Task: estimate the r2SCAN meta-GGA result for Na2CrTi2Se6 [P-1].
Answer: mean force-constant self-term for Na 31 N/m, mean force-constant self-term for Cr 149 N/m, mean force-constant self-term for Ti 115 N/m and mean force-constant self-term for Se 110 N/m

Q: What does r2SCAN meta-GGA give for CaLa2S4 [I-42d]?
A: The mean force-constant self-term for Ca is 65 N/m, the mean force-constant self-term for La is 120 N/m and the mean force-constant self-term for S is 89 N/m.

Q: What does r2SCAN+rVV10 give for AgGaSe2 [P-4m2]?
A: The mean force-constant self-term for Ag is 54 N/m, the mean force-constant self-term for Ga is 145 N/m and the mean force-constant self-term for Se is 132 N/m.

Task: estimate the r2SCAN+U result for Co2O(PO4) [I4_1/amd].
Answer: mean force-constant self-term for Co 214 N/m, mean force-constant self-term for P 940 N/m and mean force-constant self-term for O 296 N/m